DFT results

α-dibismuth trimolybdenum dodecaoxide, electrons
functional: r2SCAN + SOC
900 K Seebeck coefficient when doped to 1e+18 carriers per cubic centimeter: -753 μV K⁻¹
900 K Seebeck coefficient when doped to 1e+19 carriers per cubic centimeter: -554 μV K⁻¹
900 K Seebeck coefficient when doped to 1e+20 carriers per cubic centimeter: -356 μV K⁻¹
900 K Seebeck coefficient when doped to 1e+21 carriers per cubic centimeter: -161 μV K⁻¹

tetragonal La2Sc2Sn2O (lanthanum scandium tin oxide) (space group I4/mmm, tetragonal)
functional: DFT-r2SCAN
number of 5s electrons per tin atom in filled states: 1.3
centroid of the occupied Sn 5s PDOS (EF = 0): -7.53 eV
number of 5p electrons per tin atom in filled states: 3.2
centroid of the occupied Sn 5p PDOS (EF = 0): -2.07 eV
number of 2p electrons per oxygen atom in filled states: 5.0
centroid of the occupied O 2p PDOS (EF = 0): -5.83 eV